Simulation summary

Compound & Symmetry & System & Theory & Remark & Result & measured \\
\hline
rhombohedral CaAuAl$_4$Ge$_2$ & R-3m & - & PBEsol & without LO-TO splitting & highest optical phonon frequency at Γ 310 1/cm & - \\
orthorhombic Cr$_2$MnIrN & Pmm2 & - & r2SCAN & - & Cr–N nearest-neighbor distance 1.94 Å; Mn–N nearest-neighbor distance 1.96 Å; Mn–Ir nearest-neighbor distance 2.68 Å & - \\
tetragonal VAgGa$_2$ & P4/mmm & - & PET-OMAD-S (machine-learned potential) & - & lowest zone-center optical phonon frequency (negative if imaginary) 36.63 1/cm & - \\
non-crystalline SnO$_2$ & - & - & r2SCAN & a learned potential made the glass & static dielectric constant 14.85; high-frequency dielectric constant 4.44 & - \\
monoclinic InSe & C2/m & - & GW (G0W0 from r²SCAN) & - & theoretical minimum direct band gap 2.05 eV; quasiparticle renormalization factor Z at the VBM 0.77; renormalisation factor Z at the conduction-band minimum 0.79; theoretical band-gap energy (incl. SOC) 1.71 eV; theoretical smallest direct gap including spin–orbit coupling (SOC) 2.04 eV & InSe (layered): smallest direct gap 1.42 eV (optical); InSe (ε and β): band gap 1.25 eV (298 K, direct, approximate) \\
rhombohedral Zr$_2$In$_2$N & R-3m & - & PBEsol & - & DOS near E$_F$ (about ±0.2 eV) 0.449 states/eV per atom; VRH shear modulus G 54.17 GPa; E$_{Hill}$ 140.2 GPa; stiffness matrix element C11 201.8 GPa; stiffness matrix element C12 51.10 GPa; stiffness matrix element C13 72.95 GPa & - \\
Cu$_{12}$As$_4$S$_{13}$ tennantite & - & $\mathrm{V_{Cu}}^{×}$ defect, 12e (0.22, 0, 0), Cu-rich environment & r2SCAN & - & ΔE$_f$ without atomic relaxation 0.68 eV & - \\
trigonal LiZnBiF$_6$ & P3 & - & r²SCAN+D3(BJ)+SOC & - & E$_{form}$ -2.61 eV/atom & - \\
monoclinic HoYO$_2$Te & P2$_1$/m & - & HSE06 & 4f levels left out & theoretical minimum direct band gap 3.18 eV; theoretical band-gap energy (incl. SOC) 2.53 eV; theoretical smallest direct gap including spin–orbit coupling (SOC) 3.10 eV & - \\
monoclinic RbH$_2$PO$_3$S & Cm & - & r2SCAN & - & E$_{form}$ -1.63 eV/atom & - \\
α-quartz SiO2 & P3221 & C on O's site next to a vacancy of O & HSE06 & the host may rearrange around C_O–v_O(+4); C_O–v_O(+4) may not be converged; shallow levels aren't counted & maximum stable defect charge q 4 e & - \\
orthorhombic LaRhZn$_2$ & Pmmn & - & r2SCAN & - & electric field gradient V$_{zz}$ at Zn 5.20 ×10²¹ V/m²; EFG asymmetry parameter η at the Zn site 0.27; unsigned quadrupole coupling constant (QCC) of Zn 15.4 MHz; highest-frequency Zn NQR line 4.54 MHz & - \\
tetragonal La$_2$NiIr$_3$Sn$_4$ & P-4m2 & 119Sn nuclear gamma resonance (NGR) spectrum & r2SCAN & - & average Mössbauer isomer shift (IS) referenced to CaSnO$_3$ or SnO$_2$ 1.57 mm/s & - \\
monoclinic CsSO$_3$Cl & P2$_1$/c & - & r2SCAN & - & E$_{form}$ -1.64 eV/atom & - \\
In0.75Ga0.25As0.1875P0.8125/Zn0.6875Cd0.3125Se0.75Te0.25 on InP(110) & - & - & HSE06 + spin-orbit coupling & this method failed a lab check: barrier for electrons & conduction-band offset (second layer minus the first layer) 0.199 eV & - \\
tetragonal HfTiN$_2$ & P4/mmm & - & r2SCAN & - & α$_V$/3 at 100 K 3.1 ppm/°C; α$_V$/3 at 200 K 5.7 ppm/°C; α$_V$/3 at 300 K 7.0 ppm/°C; α$_V$/3 at 400 K 7.8 ppm/°C; α$_V$/3 at 500 K 8.2 ppm/°C; α$_V$/3 at 700 K 8.6 ppm/°C & - \\